{"formula": "PtRh2Y3Zn3", "sg": "P-62m, no. 189", "xc": "r2SCAN", "formation energy [eV/atom]": -0.8}